LDA gives BN in Fmm2 a volume of the unit cell (8 atoms) of 69.00 Å³ and a volume per atom of 8.625 Å³.
r2SCAN predicts that the Ba-Cd-Sn compound Ba₃CdSn₂ in P3̄m1, no. 164 has a volume of the unit cell of 228.2 Å³ and a number of atoms in the cell of 6.
LDA gives TiNbAlC (titanium niobium aluminum carbide) in P3̄m1, no. 164 a volume of the unit cell (8 atoms) of 109.7 Å³ and a volume per atom of 13.71 Å³.
PET-OMAD-S (machine-learned potential) predicts that the Sc-Zr-Zn compound ScZrZn₂ in Amm2, no. 38 has a volume of the unit cell (Z = 2) of 145.9 Å³ and a volume per atom of 18.24 Å³.